Calculated properties

When cubic PbSnTe2 (space group Fd-3m) is calculated with r²SCAN+rVV10, the E_f is -0.38 eV atom⁻¹.
When triclinic Bi11Co2O20 (space group P1) is calculated with r²SCAN+U, the E_f is -1.29 eV atom⁻¹.